Calculated properties

Within DFT (PBEsol), Zn2TiSnO6 (R3) (on the lattice of Zn2HfSnO6) (remark: without LO-TO splitting) is found to have a highest zone-center phonon of 624 cm-1.

Within DFT (PBEsol), K2SeSO8 (#1) (remark: doubtful) is found to have an electron effective mass of 2.33 m_e.

C10H10N4S (P-1) was studied in r²SCAN+rVV10, where its electrons per atom (filled shells, C 2p) equals 2.7, its band centre from the valence band top (filled shells, C 2p) equals -5.13 eV, its electrons per atom (filled shells, H 1s) equals 0.7, its band centre from the valence band top (filled shells, H 1s) equals -6.01 eV, its electrons per atom (filled shells, N 2p) equals 3.1 and its band centre from the valence band top (filled shells, N 2p) equals -5.32 eV.

Within DFT (r2SCAN), YNb$_{3}$Fe$_{8}$ (P3m1) is found to have a plasma frequency of 2.51 eV, a rms Fermi velocity of 2.14 ×10⁵ m/s, a resistivity times mean free path of 18.3 ×10⁻¹⁶ Ω m², a lowest plasma frequency of 2.36 eV, a highest plasma frequency of 2.58 eV and a resistivity times mean free path along best axis of 18.1 ×10⁻¹⁶ Ω m².